Simulation summary

At the hybrid DFT (HSE06) level, NaYbO2 (space group R-3m, no. 166) shows a volume of the conventional unit cell (hexagonal axes) of 157.0 Å³ and a number of formula units Z of 3.
According to DFT (r2SCAN), SrPdSi (space group P213, no. 198) has a volume of the conventional unit cell of 278.0 Å³, a number of formula units Z of 4 and a volume per atom of 23.17 Å³.
At the DFT (r2SCAN) level, ordered Cd0.25Hg0.25Zn0.5S (space group P3m1, no. 156) shows a cell volume V of 180.1 Å³ and a number of atoms in the cell of 8.
At the r2SCAN+U level, KNiO2 (space group P212121, no. 19) shows a volume of the unit cell (16 atoms) of 237.0 Å³.
At the DFT (PBE) level, rock salt InAs shows a unit cell volume of 190.2 Å³ and a number of formula units Z of 4.
At the PET-OMat-S (machine-learned potential) level, Cr5PtPdNi3 (space group Amm2, no. 38) shows a unit cell volume of 239.9 Å³ and a number of formula units Z of 2.
According to PET-OMAD-S+D3(BJ) (machine-learned potential), CBr4 (space group I-42m, no. 121) has a volume of the unit cell of 268.0 Å³ and a number of formula units Z of 2.
At the DFT (PBEsol) level, Sn2MnTe4 (space group C2/m, no. 12) shows a volume of the unit cell of 404.4 Å³ and a number of formula units Z of 2.
According to DFT (r2SCAN), Y2Sc2Zr3Ta4C8 (space group C2/m, no. 12) has a unit cell volume of 586.0 Å³, a number of formula units Z of 2 and a volume per atom of 15.42 Å³.
According to vdW-DF-cx, ZrAsTe (space group Immm, no. 71) has a unit-cell volume (Z = 4) of 268.3 Å³ and a volume per atom of 22.36 Å³.
According to BEEF-vdW, Na2Zn3(SeO3)4 (space group C2/c) has a unit cell volume (Z = 4) of 1302 Å³ and a volume per atom of 15.50 Å³.
At the HISS level, Y4PNS2 (space group P2/m, no. 10) shows a cell volume (Z = 1) of 157.8 Å³.
According to r2SCAN+rVV10, Pb3Se2At2 (space group C2/m, no. 12) has a conventional cell volume of 513.7 Å³ and a number of formula units Z of 2.
According to DFT (PBE), CoNi4B2Si (space group I4/mcm, no. 140) has a cell volume V (32 atoms) of 303.0 Å³.
According to DFT (PBEsol), RbMgAsBrCl5 (space group P1, no. 1) has a unit-cell volume (9 atoms) of 270.6 Å³.
At the r2SCAN+rVV10 level, Y2NiSb2 (space group I-42d, no. 122) shows a unit-cell volume (Z = 4) of 490.4 Å³.